First-principles data

[r2SCAN+U] rhombohedral NiTi₃V₂P₆O₂₄ (R3): net magnetic moment = 0.22 μB/atom
[r2SCAN+rVV10 shifted to the HSE06 gap] tetragonal ThCs₂I₅Cl (I4mm): refractive index at long wavelengths = 1.95, electronic permittivity = 3.78, refractive index at 589 nm = 2.02, birefringence at long wavelengths = 0.034, birefringence at 589 nm = 0.041, Abbe number = 17
[r2SCAN with HSE06 band edges] triclinic Ag₁₀Si₄O₁₃ (P1̄), substitutional Al impurity at the Si site, Wyckoff position 2i (0.22, 0.58, 0.75), chemical potentials set by the decomposition products (remark: further charges may be stable): formation energy with Fermi level at valence band top (charge -1) = 1.60 eV
[DFT-r2SCAN] Ba2RhZn3Ge4 (P-4m2): states at the Fermi level per eV per atom of its element (Ba 5d) = 0.61, states at the Fermi level per eV per atom of its element (Rh 4d) = 1.26, states at the Fermi level per eV per atom of its element (Zn 3d) = 0.017, states at the Fermi level per eV per atom of its element (Ge 4s) = 0.071, states at the Fermi level per eV per atom of its element (Ge 4p) = 0.61
[DFT-r2SCAN] tetragonal GaZr₄P (P4/mcc): mean Bader charge (Zr) = 0.78 e, mean Bader charge (Ga) = -1.47 e, mean Bader charge (P) = -1.65 e
[r2SCAN+rVV10 with HSE06 band edges] MgB₂(101̄1) [P6/mmm]/RbCaF₃(100) [Pm3̄m] Schottky contact (remark: this method failed a lab check: a barrier's change between two metals on one substrate): electron barrier = 2.36 eV, hole barrier = 6.36 eV
[DFT-r2SCAN] Th2Cu4GaSi3 (P-4m2): plasma frequency = 3.58 eV, rms Fermi velocity = 5.96 ×10⁵ m/s, resistivity times mean free path = 24.8 ×10⁻¹⁶ Ω m², lowest plasma frequency = 2.61 eV, highest plasma frequency = 3.97 eV, resistivity times mean free path along best axis = 21.2 ×10⁻¹⁶ Ω m²
[r2SCAN0] tetragonal MnK₂Cl₅Br (I4mm): net magnetic moment = 0.33 μB/atom